Simulation summary

Q: What does PBE give for Al3PAs2 (space group P3m1)?
A: The conventional cell volume (Z = 1) is 135.7 Å³ and the volume per atom is 22.61 Å³.

Q: What does HSE06 give for ZrTi5Ga2N2 (space group Amm2)?
A: The volume of the conventional unit cell is 280.1 Å³, the number of formula units Z is 2 and the volume per atom is 14.00 Å³.

Q: What does PET-OMat-S (machine-learned potential) give for ordered Cs0.5Rb0.5Au (space group P4/mmm)?
A: The cell volume V (4 atoms) is 157.1 Å³.

Q: What does PBEsol give for cubic spinel CdIn2O4?
A: The unit cell volume (Z = 8) is 773.5 Å³.